Simulation summary

Ba4PtIn (P21/m)
functional: r²SCAN
mean Bader atomic volume of barium: 35.1 Å³
mean Bader atomic volume of platinum: 43.6 Å³
mean Bader atomic volume of indium: 62.9 Å³

TlNi2S2 (I4/mmm)
functional: r²SCAN
mean Bader atomic volume of thallium: 26.7 Å³
mean Bader atomic volume of nickel: 11.3 Å³
mean Bader atomic volume of sulfur: 21.3 Å³

BiCa3Sb (Pmmn)
functional: r²SCAN+rVV10
mean Bader atomic volume of calcium: 16.5 Å³
mean Bader atomic volume of bismuth: 62.5 Å³
mean Bader atomic volume of antimony: 54.8 Å³

PtV2 (Fmmm)
functional: r²SCAN
mean Bader atomic volume of vanadium: 12.0 Å³
mean Bader atomic volume of platinum: 18.2 Å³

Cu2MgZr2 (P4/mbm)
functional: r²SCAN
mean Bader atomic volume of magnesium: 7.5 Å³
mean Bader atomic volume of zirconium: 17.7 Å³
mean Bader atomic volume of copper: 23.6 Å³

CoSe2 (P-3m1)
functional: r²SCAN+rVV10
mean Bader atomic volume of cobalt: 10.1 Å³
mean Bader atomic volume of selenium: 21.6 Å³

As2ScZr (R-3m)
functional: r²SCAN
mean Bader atomic volume of scandium: 11.0 Å³
mean Bader atomic volume of zirconium: 14.4 Å³
mean Bader atomic volume of arsenic: 27.9 Å³

Ag2Au9Ba (R-3m)
functional: r²SCAN
mean Bader atomic volume of barium: 23.7 Å³
mean Bader atomic volume of silver: 20.0 Å³
mean Bader atomic volume of gold: 20.3 Å³

NbPd5Zn (P4/mmm)
functional: r²SCAN
mean Bader atomic volume of niobium: 12.7 Å³
mean Bader atomic volume of palladium: 17.0 Å³
mean Bader atomic volume of zinc: 11.6 Å³

CrMn2V6 (C2/m)
functional: r²SCAN
mean Bader atomic volume of vanadium: 12.1 Å³
mean Bader atomic volume of chromium: 13.3 Å³
mean Bader atomic volume of manganese: 14.7 Å³

Ti5Zn6Zr (Immm)
functional: r²SCAN
mean Bader atomic volume of zirconium: 16.1 Å³
mean Bader atomic volume of titanium: 12.3 Å³
mean Bader atomic volume of zinc: 18.7 Å³

C5H13N3O4S (P-1)
functional: r²SCAN+rVV10
mean Bader atomic volume of carbon: 7.7 Å³
mean Bader atomic volume of hydrogen: 3.3 Å³
mean Bader atomic volume of oxygen: 18.5 Å³
mean Bader atomic volume of nitrogen: 14.9 Å³
mean Bader atomic volume of sulfur: 26.9 Å³